Calculated properties

- Cu4SnPbTe6 in Cm: DFT-LDA cell volume 671.9 Å³, number of formula units Z 2, volume per atom 28.00 Å³
- Ag2Ti in P6/mmm: EAM (force field) cell volume (3 atoms) 53.31 Å³
- Fe3ScB2 in P6/mmm: PET-OMat-S (machine-learned potential) cell volume (Z = 1) 63.53 Å³
- Th2BP in R-3m: r2SCAN meta-GGA cell volume (hexagonal axes, Z = 3) 285.8 Å³
- C15H12Au2Cl6N4 in P-1: r2SCAN+rVV10 cell volume (78 atoms) 1016 Å³
- lanthanum yttrium oxide in P3m1: rSCAN cell volume (5 atoms) 74.63 Å³
- Ac4SbS3 in C2/m: r2SCAN meta-GGA cell volume 496.3 Å³, number of formula units Z 2
- Sn2GeTe3 in P-3m1: PET-OMAD-S (machine-learned potential) cell volume (6 atoms) 174.5 Å³
- In4AsBi3 in P-43m: optB88-vdW cell volume (8 atoms) 303.3 Å³
- PtPdRaO4 in Pnma: r2SCAN meta-GGA cell volume (Z = 4) 451.9 Å³
- Bi2MnO3F3 in Pc: r2SCAN+rVV10 cell volume (18 atoms) 239.2 Å³, volume per atom 13.29 Å³
- CuPd2Mg in P4/mmm: HSE06 hybrid DFT cell volume (4 atoms) 57.97 Å³